Calculated properties

Rb2SrMgH6 (No. 225) by r2SCAN -> highest ν_NQR(H) 0.023 MHz
BaLa3Mn4O12 (No. 229) by r²SCAN+U -> highest ν_NQR(O) 1.37 MHz